Simulation summary

Au₂Se [P4/nmm, no. 129] by r2SCAN+rVV10 → V_zz at the Se nucleus 6.11 ×10²¹ V/m², Se quadrupolar asymmetry parameter η_Q 0.00